Computed values

## In₄AlAs₂Bi₃ in No. 44, on the lattice of In4AlAs2Sb3
r2SCAN meta-GGA results
mean nearest-neighbour distance: 2.698 Å
average of the 4 shortest interatomic distances from the Bi site: 2.806 Å

## HfCuNS(112̄0) slab in No. 166, 3.6 Å film
r2SCAN meta-GGA results
mean nearest-neighbour distance: 2.084 Å
height difference between the highest and lowest nuclei in the film: 2.401 Å
separation of the closest pair of atoms: 2.001 Å

## Mo₄VS₄Se₆ in No. 156, on the lattice of VSn4S4Se6
rev-vdW-DF2 results
mean nearest-neighbour distance: 2.554 Å
average of the 6 shortest interatomic distances from the Mo site: 2.592 Å

## LuK₃BrCl₅ in No. 1, on the lattice of Rb3LuBrCl5
r2SCAN meta-GGA results
mean nearest-neighbour distance: 2.805 Å
mean first-shell distance ⟨R⟩ for the K site: 3.337 Å

## AuGa in P63/mmc, (10-10) surface, 10.0 Å film
r2SCAN meta-GGA results
mean nearest-neighbour distance: 2.605 Å
height difference between the highest and lowest nuclei in the film: 8.377 Å
separation of the closest pair of atoms: 2.575 Å

## SnMg₇ in No. 225, +3% biaxial strain in the (001) plane, other dimensions held
r2SCAN meta-GGA results
mean nearest-neighbour distance: 3.215 Å
minimum first-shell distance around Mg: 3.215 Å
d_max from Mg to its first coordination shell: 3.262 Å

## ordered Mg₀.₇₅Zn₀.₂₅O in No. 25, +3% biaxial strain in the (001) plane, other dimensions held
r2SCAN meta-GGA results
mean nearest-neighbour distance: 2.032 Å
minimum first-shell distance around Mg: 2.026 Å
d_max from Mg to its first coordination shell: 2.173 Å

## AgRb₂Fr₃SbP in No. 160, on the lattice of Fr3K2AgSbP
r2SCAN meta-GGA results
mean nearest-neighbour distance: 3.226 Å
mean first-shell distance ⟨R⟩ for the Rb site: 4.051 Å

## AgMnSc₂C in No. 123, +2.25% shear strain between [001] and [110]
r2SCAN meta-GGA results
mean nearest-neighbour distance: 2.293 Å
minimum first-shell distance around Mn: 1.950 Å
d_max from Mn to its first coordination shell: 1.951 Å

## 2H-silver aluminate, +1.12% shear strain between [11-20] and [0001]
r2SCAN meta-GGA results
mean nearest-neighbour distance: 1.965 Å
minimum first-shell distance around Al: 1.916 Å
d_max from Al to its first coordination shell: 1.917 Å

## Ir₂BaB₂(101) slab in No. 139, 11.1 Å film
r2SCAN meta-GGA results
mean nearest-neighbour distance: 2.246 Å
height difference between the highest and lowest nuclei in the film: 9.893 Å
separation of the closest pair of atoms: 1.980 Å

## Sn₂NiAuBa, thin (100)-oriented layer, about 9 Å thick (on the ordered crystal's own axes), with Si for the outermost Sn
DFT (PBEsol) results
mean nearest-neighbour distance: 2.658 Å
thickness between the outermost atoms: 7.092 Å
nearest-neighbour separation between a substitutional atom and the host film: 2.280 Å

## KAl2NbO6 in C2/c, (001) surface, 8.5 Å film
DFT (PBEsol) results
mean nearest-neighbour distance: 1.866 Å
height difference between the highest and lowest nuclei in the film: 7.318 Å
separation of the closest pair of atoms: 1.731 Å

## Sn₂Rh₃Ca in No. 191, on the lattice of CaRh3Ge2
r2SCAN meta-GGA results
mean nearest-neighbour distance: 2.600 Å
average of the 6 shortest interatomic distances from the Sn site: 2.469 Å

## L10 NiFe in P4/mmm, +1.12% shear strain between [100] and [001]
DFT (PBEsol) results
mean nearest-neighbour distance: 2.467 Å
minimum first-shell distance around Ni: 2.467 Å
d_max from Ni to its first coordination shell: 2.493 Å

## L10 RhV(101) slab, 6.5 Å film
r2SCAN meta-GGA results
mean nearest-neighbour distance: 2.574 Å
height difference between the highest and lowest nuclei in the film: 4.260 Å
separation of the closest pair of atoms: 2.552 Å

## ZrRb₂F₄Cl₂ in No. 12, on the lattice of Rb2TiF4Cl2
r2SCAN meta-GGA results
mean nearest-neighbour distance: 2.300 Å
average of the 4 shortest interatomic distances from the Zr site: 1.994 Å

## TlPbCl3 in Pnma, on the lattice of TlPbBr3
r2SCAN meta-GGA results
mean nearest-neighbour distance: 3.022 Å
mean first-shell distance ⟨R⟩ for the Cl site: 3.428 Å

## AuPdV₂ in No. 123, on the lattice of V2PdCu
r2SCAN meta-GGA results
mean nearest-neighbour distance: 2.567 Å
average of the 12 shortest interatomic distances from the Au site: 2.649 Å

## AgPt(110) slab in No. 129, 7.9 Å film
r2SCAN meta-GGA results
mean nearest-neighbour distance: 2.760 Å
height difference between the highest and lowest nuclei in the film: 6.173 Å
separation of the closest pair of atoms: 2.705 Å

## Pt₅Ru in No. 65, on the lattice of RuIr5
r2SCAN meta-GGA results
mean nearest-neighbour distance: 2.688 Å
average of the 12 shortest interatomic distances from the Pt site: 2.714 Å

## ordered Zr₀.₈Ti₀.₂Zn(110) slab in No. 123, 6.9 Å film
r2SCAN meta-GGA results
mean nearest-neighbour distance: 2.787 Å
height difference between the highest and lowest nuclei in the film: 4.789 Å
separation of the closest pair of atoms: 2.608 Å

## Cu2ZnGeTe4 in I-4, -1.5% biaxial strain in the (001) plane, other dimensions held
r2SCAN meta-GGA results
mean nearest-neighbour distance: 2.554 Å
minimum first-shell distance around Te: 2.530 Å
d_max from Te to its first coordination shell: 2.623 Å

## Ga₂ZrSc₂(100) slab in No. 127, 11.4 Å film
r2SCAN meta-GGA results
mean nearest-neighbour distance: 2.787 Å
height difference between the highest and lowest nuclei in the film: 10.27 Å
separation of the closest pair of atoms: 2.644 Å

## Ag₂MgCa₃(101) slab in No. 123, 10.4 Å film
r2SCAN meta-GGA results
mean nearest-neighbour distance: 3.151 Å
height difference between the highest and lowest nuclei in the film: 9.139 Å
separation of the closest pair of atoms: 2.985 Å

## hexagonal GST-147 in No. 164, +1.5% uniaxial strain along [11-20], other dimensions held
r²SCAN+rVV10 results
mean nearest-neighbour distance: 3.006 Å
minimum first-shell distance around Sb: 2.991 Å
d_max from Sb to its first coordination shell: 3.187 Å

## ordered Ba₀.₅Sr₀.₅ZrO₃ in No. 38, +2% biaxial strain in the (100) plane, other dimensions held
DFT (PBEsol) results
mean nearest-neighbour distance: 2.204 Å
minimum first-shell distance around Ba: 2.858 Å
d_max from Ba to its first coordination shell: 3.154 Å

## In₄Cu₂Sr₃(110) slab in No. 12, 12.9 Å film
r2SCAN meta-GGA results
mean nearest-neighbour distance: 2.896 Å
height difference between the highest and lowest nuclei in the film: 11.37 Å
separation of the closest pair of atoms: 2.654 Å

## NaZr2AsTe2 in R-3m, (11-20) surface, 7.9 Å film
r2SCAN meta-GGA results
mean nearest-neighbour distance: 2.776 Å
height difference between the highest and lowest nuclei in the film: 6.827 Å
separation of the closest pair of atoms: 2.600 Å

## NbHf₂ScO₈ in No. 119, on the lattice of AlHf2NbO8
HSE06 hybrid DFT results
mean nearest-neighbour distance: 1.880 Å
average of the 4 shortest interatomic distances from the Sc site: 1.900 Å

## ordered MgS₀.₂₅Se₀.₇₅ in No. 221, -1.5% uniaxial strain along [001], other dimensions held
r2SCAN meta-GGA results
mean nearest-neighbour distance: 2.660 Å
minimum first-shell distance around Mg: 2.660 Å
d_max from Mg to its first coordination shell: 2.700 Å